First-principles data

CdSnS₂ (#12), -1.2% (001) biaxial strain by CHGNet 0.3.0 (machine-learned potential) -> strain energy 1.266 meV atom⁻¹, mean in-plane stress σ∥ (positive = tensile) -0.394 GPa
C₁₃H₁₁Br₂N₂Sb (#8), -1% (001) biaxial strain by PBEsol -> strain energy 0.083 meV atom⁻¹, mean in-plane stress σ∥ (positive = tensile) -0.095 GPa